crystal, symmetry, functional, calculated E_gap [eV]
ZnHfN2, P3m1, DFT-HSE06, 3.36